Simulation summary

formula	space group	functional	result
Al1 Au1 Y1	No. 187	r²SCAN	ΔE_hull 38 meV/atom; E_coh 4.56 eV/atom; D(EF) 0.35 per eV per atom; bare Sommerfeld coefficient 2.49 mJ/(mol K²); mass density 8.18 g/cm^3; formation energy per atom including spin-orbit coupling -0.878 eV/atom
Sc2Zr2Co2In5	P2/m	r²SCAN	ΔE_hull 0.0 meV/atom; E_coh 4.14 eV/atom; D(EF) 0.53 per eV per atom; bare Sommerfeld coefficient 13.8 mJ/(mol K²); mass density 7.16 g/cm^3
Au1 Pd4 Zn5	No. 123	r²SCAN	ΔE_hull 8 meV/atom; E_coh 3.23 eV/atom; D(EF) 0.24 per eV per atom; bare Sommerfeld coefficient 5.7 mJ/(mol K²); mass density 11.04 g/cm^3; formation energy per atom including spin-orbit coupling -0.515 eV/atom
As6 Hf1 Sc2 Sr3	No. 12	r2SCAN+rVV10	ΔE_hull 84 meV/atom; E_coh 4.61 eV/atom; D(EF) 0.40 per eV per atom; bare Sommerfeld coefficient 11.4 mJ/(mol K²); mass density 5.47 g/cm^3; formation energy per atom including spin-orbit coupling -1.334 eV/atom
Ba5 I3 P5	No. 12	r2SCAN+rVV10	ΔE_hull 0.0 meV/atom; E_coh 4.07 eV/atom; D(EF) 0.14 per eV per atom; bare Sommerfeld coefficient 4.3 mJ/(mol K²); mass density 4.45 g/cm^3; formation energy per atom including spin-orbit coupling -1.505 eV/atom
Ac1 O12 Os3 Tl2	No. 166	r²SCAN	ΔE_hull 61 meV/atom; E_coh 5.09 eV/atom; D(EF) 0.33 per eV per atom; bare Sommerfeld coefficient 13.9 mJ/(mol K²); mass density 9.11 g/cm^3; formation energy per atom including spin-orbit coupling -1.408 eV/atom
Ca2 N2 Sn3 Sr5	No. 65	r²SCAN	ΔE_hull 27 meV/atom; E_coh 3.53 eV/atom; D(EF) 0.15 per eV per atom; bare Sommerfeld coefficient 4.1 mJ/(mol K²); mass density 4.49 g/cm^3; formation energy per atom including spin-orbit coupling -0.826 eV/atom
La4RuPd3	Pmm2	r²SCAN	ΔE_hull 2 meV/atom; E_coh 4.98 eV/atom; D(EF) 0.63 per eV per atom; bare Sommerfeld coefficient 11.92 mJ/(mol K²); mass density 8.11 g/cm^3
Sb1 Sc5 Sn2	No. 140	r²SCAN	ΔE_hull 92 meV/atom; E_coh 4.38 eV/atom; D(EF) 0.79 per eV per atom; bare Sommerfeld coefficient 14.96 mJ/(mol K²); mass density 5.17 g/cm^3; formation energy per atom including spin-orbit coupling -0.734 eV/atom
Eu4 F10 Rb1	No. 139	r²SCAN	ΔE_hull 0.0 meV/atom; E_coh 5.23 eV/atom; D(EF) 1.08 per eV per atom; bare Sommerfeld coefficient 38.1 mJ/(mol K²); mass density 5.81 g/cm^3
In1 Ru5 Sc6	No. 71	r²SCAN	ΔE_hull 0.0 meV/atom; E_coh 5.44 eV/atom; D(EF) 0.37 per eV per atom; bare Sommerfeld coefficient 10.6 mJ/(mol K²); mass density 7.20 g/cm^3
Se2 Ti6 Zn1	No. 189	r²SCAN	ΔE_hull 43 meV/atom; E_coh 4.49 eV/atom; D(EF) 0.39 per eV per atom; bare Sommerfeld coefficient 8.37 mJ/(mol K²); mass density 5.88 g/cm^3
Cu2 Gd1 Ge2 Lu1	No. 156	r²SCAN	ΔE_hull 0.0 meV/atom; E_coh 4.70 eV/atom; D(EF) 0.15 per eV per atom; bare Sommerfeld coefficient 2.10 mJ/(mol K²); mass density 9.03 g/cm^3
Pu2C3-type Th2C3	-	r²SCAN	ΔE_hull 22 meV/atom; E_coh 7.32 eV/atom; D(EF) 0.37 per eV per atom; bare Sommerfeld coefficient 4.35 mJ/(mol K²); mass density 10.56 g/cm^3; formation energy per atom including spin-orbit coupling -0.383 eV/atom
Pt9 Rh1 V2	No. 123	r²SCAN	ΔE_hull 32 meV/atom; E_coh 5.85 eV/atom; D(EF) 1.08 per eV per atom; bare Sommerfeld coefficient 30.6 mJ/(mol K²); mass density 18.31 g/cm^3; formation energy per atom including spin-orbit coupling -0.348 eV/atom
Y5In3	Cmmm	r²SCAN	ΔE_hull 94 meV/atom; E_coh 3.94 eV/atom; D(EF) 0.67 per eV per atom; bare Sommerfeld coefficient 12.64 mJ/(mol K²); mass density 5.78 g/cm^3